Formula & Symmetry & Theory & Remark & Result \\
\hline
rubidium gold selenide (RbAuSe) & Pmma & r2SCAN+rVV10 & - & cell volume 186.5 Å³; number of atoms in the cell 6 \\
strontium beryllium silicide (SrBeSi) & P6$_{3}$/mmc & r2SCAN & - & cell volume (6 atoms) 129.8 Å³ \\
Er2Fe12P7 & Pm & r2SCAN & - & cell volume 265.9 Å³; number of formula units Z 1 \\
Tl2SbBi & P-4m2 & r2SCAN & - & cell volume 157.3 Å³; number of atoms in the cell 4 \\
iron gallium germanide (FeGa$_{6}$Ge$_{2}$) & P$\bar{6}$2m & r2SCAN & - & cell volume (9 atoms) 150.2 Å³; volume per atom 16.69 Å³ \\
cesium calcium hydride (Cs$_{3}$Ca$_{2}$H$_{6}$) & I4/mmm & PBE & - & cell volume 545.6 Å³; number of atoms in the cell 22; volume per atom 24.80 Å³ \\
cesium lutetium cadmium telluride (CsLuCd$_{3}$Te$_{5}$) & R3m & r2SCAN & - & cell volume (hexagonal axes, 30 atoms) 1102 Å³ \\
Ba-Sr-Cu compound BaSrCu & I4mm & HISS & - & cell volume (6 atoms) 239.0 Å³ \\
cadmium nickel oxide (Cd$_{5}$NiO$_{6}$) & C2/m & HSE06 & - & cell volume 296.9 Å³; number of formula units Z 2 \\
Rb$_{5}$Li$_{6}$B$_{11}$O$_{22}$ & C2 & HSEsol & - & cell volume 1071 Å³; number of formula units Z 2 \\
titanium molybdenum germanide (TiMoGe$_{2}$) & P$\bar{6}$m2 & PBE & - & cell volume 64.50 Å³; number of atoms in the cell 4; volume per atom 16.12 Å³ \\
AgFeOF2 & Pmma & r2SCAN+U & - & cell volume 120.6 Å³; number of atoms in the cell 10; volume per atom 12.06 Å³ \\
HgGe$_{2}$Si$_{2}$O$_{7}$ & P$\bar{1}$ & HSE06 & - & cell volume (Z = 1) 209.2 Å³ \\
C8H17BrN2 & P21 & r2SCAN+rVV10 & - & cell volume 464.2 Å³; number of formula units Z 2 \\
francium cobalt oxide (Fr$_{2}$CoO$_{3}$) & Cm & r2SCAN+U & - & cell volume (Z = 4) 570.7 Å³ \\
In₄PrTe₅ & R3̄m & r2SCAN & - & cell volume (hexagonal axes) 986.7 Å³; number of formula units Z 3 \\
titanium tantalum oxide (TiTaO$_{4}$) & P$\bar{4}$2$_{1}$m & r2SCAN & - & cell volume (12 atoms) 136.2 Å³ \\
K$_{4}$GeCS$_{6}$ & P$\bar{6}$2m & r2SCAN & - & cell volume 339.4 Å³; number of atoms in the cell 12 \\
TiMoS$_{2}$Te$_{2}$ & P3m1 & PBE+D3(BJ) & - & cell volume 127.4 Å³; number of formula units Z 1 \\
titanium iron oxide (TiFeO$_{3}$) & Pm$\bar{3}$m & PBEsol & doubtful & cell volume (Z = 1) 47.57 Å³ \\
face-centered cubic platinum & - & r2SCAN & - & cell volume 61.15 Å³; number of atoms in the cell 4 \\
Cu2TcI6 & R-3 & r2SCAN+rVV10 & - & cell volume (hexagonal axes, 27 atoms) 855.9 Å³ \\
ordered Ba$_{0.25}$Sr$_{0.75}$O$_{2}$ & Immm & r2SCAN & - & cell volume (24 atoms) 351.5 Å³; volume per atom 14.65 Å³ \\
calcium yttrium silver oxide (CaY$_{2}$Ag$_{2}$O$_{5}$) & P2$_{1}$/m & r2SCAN & - & cell volume (20 atoms) 320.0 Å³; volume per atom 16.00 Å³ \\